formula, space group, functional, photon energy hν at the 1 per micron onset of direct absorption [eV], calculated blueshift of the absorption onset from the bandgap [eV], photon energy hν at the 10 per micron onset of direct absorption [eV], direct contribution to the absorption coefficient at 589 nm [per μm], ideal PCE at 0.5 μm absorber thickness (direct transitions only) [%]
YNb2O5N, P1, r2SCAN shifted to the HSE06 gap, 3.65, 0.01, 4.22, 0.00, 0.7
Cs2AlBSe4, C2, r2SCAN+rVV10 shifted to the HSE06 gap, 4.17, 0.51, 4.71, 0.00, 0.0
SrAgZnF6, C2/c, r2SCAN shifted to the HSE06 gap, 2.96, 0.04, 3.64, 0.00, 2.6
Si(NH3)2F4, P21/c, r2SCAN+rVV10 shifted to the HSE06 gap, 8.90, 0.03, 10.07, 0.00, 0.0
weberite-type La3TaO7, -, r2SCAN shifted to the HSE06 gap, 5.51, 0.29, 5.74, 0.00, 0.0
C6O10N10F2, P21/c, r2SCAN+rVV10 shifted to the HSE06 gap, 4.38, 0.48, 4.43, 0.00, 0.0
β-divanadium pentoxide, -, r2SCAN+rVV10 shifted to the HSE06 gap, 3.21, 0.32, 3.36, 0.00, 2.4
GaPSeS3, P1, r2SCAN shifted to the HSE06 gap, 3.73, 0.59, 4.07, 0.00, 0.6
Bi2O3 (bismuth sesquioxide), R-3c, r2SCAN shifted to the HSE06 gap, 3.70, 0.43, 3.84, 0.00, 0.5
BaCdNiF6, P-31c, r2SCAN+U shifted to the HSE06 gap, 6.40, 0.85, 7.48, 0.00, 0.0
C13H17NO, P21, r2SCAN+rVV10 shifted to the HSE06 gap, 4.97, 0.12, 5.03, 0.00, 0.0
NaMg2In2Cl7, C2/m, r2SCAN+rVV10 shifted to the HSE06 gap, 4.25, 0.08, 4.33, 0.00, 0.0
NaBiWTeO8, I-4, r2SCAN shifted to the HSE06 gap, 4.37, 0.00, 4.43, 0.00, 0.0
Ag2Nb4O7(SeO3)4, P-1, r2SCAN shifted to the HSE06 gap, 3.27, 0.18, 4.77, 0.00, 2.0
AgMoO3F, P21/m, r2SCAN shifted to the HSE06 gap, 3.18, 0.04, 3.24, 0.00, 3.0
FrY(CO3)2, C2/c, r2SCAN shifted to the HSE06 gap, 6.59, 0.56, 7.47, 0.00, 0.0